First-principles data

| compound | space group | method | result |
|---|---|---|---|
| trigonal CoBi₂O₆ | P3̄1m, No. 162 | HSE06 | cell volume V (Z = 1) 114.2 Å³; volume per atom 12.69 Å³ |
| monoclinic RaSiO₃ | C2/c, No. 15 | r2SCAN | unit-cell volume 1098 Å³; number of formula units Z 12; volume per atom 18.30 Å³ |
| cubic Sc₂CoPt | Fm3̄m, No. 225 | r2SCAN | unit cell volume 269.1 Å³; number of atoms in the cell 16 |
| monoclinic osmium tetraoxide | C2/c, No. 15 | vdW-DF2 | unit cell volume (Z = 4) 337.8 Å³ |
| monoclinic Ba₂Ti₆O₁₁N₂ | Cm, No. 8 | r2SCAN | volume of the conventional unit cell (Z = 2) 539.7 Å³; volume per atom 12.85 Å³ |
| cubic BaPtBr₆ | F4̄3m, No. 216 | r2SCAN+rVV10 | volume of the conventional unit cell 1028 Å³; number of atoms in the cell 32 |
| tetragonal RbKF₂ | P4/mmm, No. 123 | PBE | conventional cell volume 87.77 Å³; number of formula units Z 1 |
| cubic LiBeSb | F4̄3m, No. 216 | r2SCAN | volume of the conventional unit cell 203.5 Å³; number of formula units Z 4; volume per atom 16.96 Å³ |
| bcc molybdenum | - | PBE+SOC | cell volume V (2 atoms) 31.53 Å³ |
| cubic Ti₅Pt₃ | Im3̄m, No. 229 | PET-OMAD-S (machine-learned potential) | volume of the conventional unit cell (16 atoms) 245.7 Å³ |
| monoclinic Bi₂CuCoO₆ | C2/m, No. 12 | r2SCAN+U+rVV10 | volume of the unit cell (40 atoms) 527.2 Å³ |
| tetragonal Rh₃NiCu₂ | P4mm, No. 99 | r2SCAN | volume of the conventional unit cell 75.37 Å³; number of atoms in the cell 6 |
| cubic IrSn₂ | Fm3̄m, No. 225 | vdW-DF3-opt1 | unit-cell volume 258.4 Å³; number of formula units Z 4; volume per atom 21.53 Å³ |
| T2-MgAl₂C₂ | - | revPBE+D3(BJ) | conventional cell volume 55.53 Å³; number of atoms in the cell 5 |
| Gd2Pt5S8 | P-4m2 | r2SCAN | unit cell volume (Z = 1) 292.2 Å³ |
| ZrGe3O8 | C2/m | MACE-MPA-0 (machine-learned potential) | cell volume V 253.8 Å³; number of formula units Z 2 |
| belloite (Cu(OH)Cl) | - | r2SCAN+rVV10 | unit cell volume (16 atoms) 200.3 Å³ |
| tetragonal Cs₂PdH₄ | P4₂/mnm, No. 136 | r2SCAN | cell volume V (Z = 2) 343.0 Å³ |
| hexagonal TiTcSi | P6̄2m, No. 189 | r2SCAN | unit cell volume 127.7 Å³; number of atoms in the cell 9 |
| CoPtAl2 | P4/mmm | r2SCAN+rVV10 | unit cell volume (4 atoms) 51.36 Å³ |
| rhombohedral niobium monophosphide | R3m, No. 160 | rSCAN | conventional cell volume (hexagonal axes) 192.9 Å³; number of formula units Z 6 |
| tetragonal TiVSn | I4/mmm, No. 139 | r2SCAN | conventional cell volume 212.6 Å³; number of formula units Z 4; volume per atom 17.72 Å³ |
| cubic perovskite AgZnF₃ | - | r2SCAN+rVV10 | unit-cell volume (5 atoms) 62.30 Å³; volume per atom 12.46 Å³ |
| trigonal HfTa₂C₃ | P3̄m1, No. 164 | PET-MAD-S 1.6 (machine-learned potential) | unit cell volume (Z = 1) 69.04 Å³ |